Computed values

* RbY(TeO3)2 (space group #62): PBE0 unit cell volume (Z = 4) 755.6 Å³
* Hf3ZrNb2N6 (space group #187): MACE-MPA-0 (machine-learned potential) unit cell volume 136.7 Å³, number of formula units Z 1, volume per atom 11.39 Å³
* FrFeBr4 (space group P21/c): r²SCAN+U+rVV10 unit cell volume (Z = 4) 855.6 Å³
* ottemannite Sn2S3 (space group Pnma): HSEsol unit cell volume (Z = 4) 465.4 Å³
* ZnSnO2 (space group P4mm): SevenNet-l3i5+D3(BJ) (machine-learned potential) unit cell volume (Z = 1) 65.72 Å³, volume per atom 16.43 Å³
* PdNi (space group #59): PET-OMat-S (machine-learned potential) unit cell volume (4 atoms) 52.80 Å³
* Ca4SnS5 (space group C2/m): r2SCAN unit cell volume 471.6 Å³, number of formula units Z 2, volume per atom 23.58 Å³
* In2NP (space group Cm): LDA unit cell volume (24 atoms) 474.3 Å³
* Mn3Au (space group #225): r2SCAN unit cell volume 252.0 Å³, number of formula units Z 4
* TiW (space group #227): r2SCAN unit cell volume (Z = 8) 257.9 Å³
* SrCaAl4O8 (space group #216): PBEsol unit cell volume (56 atoms) 626.3 Å³, volume per atom 11.18 Å³
* GeC7 (space group #215): GFN1-xTB (tight binding) unit cell volume (Z = 1) 57.07 Å³